DFT results

At the r2SCAN+rVV10 level, CaAl2Te4 (P4/nbm) shows a rms displacement along one axis at 0 K (Ca) of 0.065 Å, a rms displacement along one axis at 0 K (Al) of 0.054 Å and a rms displacement along one axis at 0 K (Te) of 0.042 Å.
At the rVV10 level, C6H9BrN2Se2 (C2/c) shows a formation energy of -0.04 eV per atom.
According to r2SCAN with HSE06 band edges, an aluminum substitutional on zinc (Al_Zn) in ordered Cd0.8Zn0.2S (R3m) (in the growth that favours it most) has a formation energy with Fermi level in mid gap of -0.57 eV.
At the r²SCAN level, Ba2GeF8 (C2/m) shows an electrons per atom (filled shells, F 2p) of 5.7 and a band centre from the valence band top (filled shells, F 2p) of -1.56 eV.
According to r2SCAN shifted to the HSE06 gap, NaLaRhH5 (P4/nmm) has a calculated onset above band gap of 0.15 eV, an onset of direct absorption at 10 per μm of 1.04 eV, a direct absorption at 589 nm of 15 per μm and an efficiency of an ideal solar cell 0.5 μm thick by direct absorption of 19.9 %.
According to r²SCAN, MnCoB2 (Amm2) has an elastic constant (C44) of 168 GPa, an elastic constant (C55) of 178 GPa and an elastic constant (C66) of 175 GPa.
At the r2SCAN+U level, MgVP4O12 (C2/c) shows a volume of 12.1 Å³ per atom.
At the r2SCAN+U level, Fe15O16 (P1) shows a distance to the next valence band of its spin of 0.11 eV and a distance to the valence top of the other spin of 0.06 eV.
At the r2SCAN-L level, Zr4Ta4Rh (I4/mmm) shows a density of states within about 0.4 eV of the Fermi level of 1.278 states/eV per atom.
At the r²SCAN level, Al6Ge5 (R-3c) shows a highest mode slope of 6.8 cm-1/GPa, a highest mode Gruneisen parameter of 1.45, a least Gruneisen parameter of modes from 50 cm-1 of -1.2 and a bulk modulus of 74 GPa.
According to r2SCAN+SOC, a chromium substitutional on nickel (Cr_Ni) in B2 NiAl (12.5% Cr) has a density of states within about 0.4 eV of the Fermi level of 0.403 states/eV per atom, a net spin moment of the cell of 1.621 μB, a largest spin moment on one atom of 1.811 μB and a largest orbital moment on one atom, in size of 0.011 μB.
According to r2SCAN+rVV10, TbTmS2Br2 (Pmm2) (remark: 4f levels left out) has a calculated band gap of 3.14 eV.